When the (10-11) surface of SrBe3O4 in P-62c is calculated with the study of adsorption in HSE06+D4 (starting from r²SCAN's structures), the NH3 adsorption energy (HSE06+D4) is -1.87 eV.